DFT results

Ag₄SeF₂ (space group I4/mmm); revPBE0; calculated minimum direct band gap 3.989 eV
Ba4Zn4N (space group I4/mmm); r2SCAN; spectral width of the hyperbolic regime 0.00 eV; mean interband ε″ (800–2500 nm) 14
double perovskite Cs₂NaHoCl₆; r²SCAN+rVV10 (remark: 4f levels left out); band-gap shift per unit pressure -18.3 meV/GPa; calculated dE_g/d ln V 0.46 eV; calculated change in the smallest direct energy gap per unit volumetric strain 0.46 eV; incompressibility K 25.0 GPa
cubic TiCoSb(110)/cubic Ge(110) interface, coincidence cell 3; r²SCAN+rVV10; work per unit area to separate the interface into two free surfaces 2.48 J/m2; shortest film–substrate distance 2.35 angstrom; interface dipole Δ -0.362 eV
Sc₂RuZn₂ (space group I4/mmm); r2SCAN; partial DOS of Sc 3d states at EF per eV and Sc atom 0.32; partial DOS of Ru 4d states at EF per eV and Ru atom 0.23; partial DOS of Zn 3d states at EF per eV and Zn atom 0.006
Ac2Te3S2 (space group C2), (20-1) surface; r2SCAN; E_surf 0.3 J/m2
CsLiSnF₆ (space group P312); SevenNet-0 (machine-learned potential); Hill shear modulus 9.78 GPa; Hill-averaged Young's modulus 25.47 GPa; stiffness matrix element C11 39.52 GPa; stiffness matrix element C12 16.59 GPa; stiffness matrix element C13 13.18 GPa; stiffness matrix element C33 30.83 GPa
CuInSeS (space group I2₁2₁2₁), electron carriers; HSE06 + spin-orbit coupling; S (900 K, doping 1e+18 cm⁻³) -371 uV/K; S (900 K, doping 1e+19 cm⁻³) -190 uV/K; S (900 K, doping 1e+20 cm⁻³) -69 uV/K